Simulation summary

| Compound | Symmetry | Theory | Remark | Result |
|---|---|---|---|---|
| lanthanum vanadium nitride La3V2N6 | I4/mmm | DFT (r2SCAN) | - | volume of the unit cell (22 atoms) 304.6 Å³ |
| iron cobalt germanide Fe2CoGe | P4/mmm | DFT (r2SCAN) | doubtful | volume of the unit cell (4 atoms) 48.93 Å³ |